Compound	Symmetry	Method	Remark	Energy liberated by reaction with solid Al [eV per Al atom]
ZrGe3	Cmcm	r2SCAN	the crystal is unstable	1.73